{"formula": "MoCo7", "sg": "P-6m2", "xc": "DFT-r2SCAN", "remark": "doubtful", "unit cell volume [Å³]": 89.09, "number of formula units Z": 1}
{"formula": "ordered Cu3Sn0.5Si0.5", "sg": "Pmm2", "xc": "DFT-PBEsol", "unit cell volume [Å³]": 102.0, "number of atoms in the cell": 8}
{"formula": "Ge7Si9", "sg": "P1", "xc": "DFT-HSE06", "unit cell volume [Å³]": 679.4, "number of atoms in the cell": 32}
{"formula": "ScIn2GaN4", "sg": "C2/m", "xc": "PET-OMat-S (machine-learned potential)", "unit cell volume [Å³]": 190.7, "number of formula units Z": 2, "volume per atom [Å³]": 11.92}
{"formula": "Cs8Co3FeW3ReN14", "sg": "P1", "xc": "DFT-r2SCAN", "unit cell volume [Å³]": 635.1, "number of formula units Z": 1}
{"formula": "LaAlN2", "sg": "I-42d", "xc": "DFT-r2SCAN", "unit cell volume (16 atoms) [Å³]": 225.6}
{"formula": "NbWMoS6", "sg": "Cm", "xc": "GFN1-xTB (tight binding)", "unit cell volume [Å³]": 300.3, "number of atoms in the cell": 18}
{"formula": "NbWS4", "sg": "Amm2", "xc": "vdW-DF-cx", "unit cell volume (Z = 2) [Å³]": 221.2}
{"formula": "1T-hafnium ditelluride", "sg": "P-3m1", "xc": "DFT (LDA)", "unit cell volume (Z = 1) [Å³]": 82.14}
{"formula": "Tm6Ta5C11", "sg": "C2/m", "xc": "DFT-r2SCAN", "unit cell volume [Å³]": 567.6, "number of atoms in the cell": 44, "volume per atom [Å³]": 12.90}
{"formula": "HfTi3N4", "sg": "Cmmm", "xc": "vdW-DF-C09", "unit cell volume [Å³]": 159.7, "number of formula units Z": 2}
{"formula": "CdAl4P4Se", "sg": "R3m", "xc": "PET-OMAD-S (machine-learned potential)", "unit cell volume (hexagonal axes, 30 atoms) [Å³]": 650.0}
{"formula": "Hf2ZrS6", "sg": "P-3m1", "xc": "PBE+D3(BJ)", "unit cell volume (9 atoms) [Å³]": 195.4, "volume per atom [Å³]": 21.71}
{"formula": "Li3CaSbO5", "sg": "P-1", "xc": "DFT-r2SCAN", "unit cell volume [Å³]": 212.4, "number of atoms in the cell": 20}
{"formula": "Ni6InGaN", "sg": "P42/mmc", "xc": "DFT-PBEsol", "unit cell volume [Å³]": 201.0, "number of atoms in the cell": 18}
{"formula": "C7H9N2O4P", "sg": "P-1", "xc": "r2SCAN+rVV10", "unit cell volume (Z = 2) [Å³]": 435.2}
{"formula": "Nb2BiN6", "sg": "C2/m", "xc": "DFT-r2SCAN", "unit cell volume (18 atoms) [Å³]": 248.0, "volume per atom [Å³]": 13.78}
{"formula": "ordered Hf0.5Ti0.5O2", "sg": "I41md", "xc": "TPSS", "unit cell volume (24 atoms) [Å³]": 278.7}
{"formula": "ordered NaTa0.5Nb0.5O3", "sg": "R3", "xc": "DFT (LDA)", "unit cell volume (hexagonal axes) [Å³]": 345.8, "number of atoms in the cell": 30}
{"formula": "V2MnRu3", "sg": "P4/mmm", "xc": "DFT-PBEsol", "remark": "not the ground state", "unit cell volume [Å³]": 78.90, "number of atoms in the cell": 6, "volume per atom [Å³]": 13.15}
{"formula": "LiCdIn2", "sg": "F-43m", "xc": "DFT-PBEsol", "unit cell volume [Å³]": 351.7, "number of formula units Z": 4, "volume per atom [Å³]": 21.98}
{"formula": "Ag2RuNbO6", "sg": "R-3", "xc": "DFT-r2SCAN", "unit cell volume (hexagonal axes) [Å³]": 786.0, "number of atoms in the cell": 60}
{"formula": "Ir3S8", "sg": "R-3", "xc": "DFT-PBEsol", "unit cell volume (hexagonal axes, Z = 3) [Å³]": 533.6}
{"formula": "Pt7Ag", "sg": "Fm-3m", "xc": "DFT-r2SCAN", "unit cell volume (Z = 4) [Å³]": 493.7}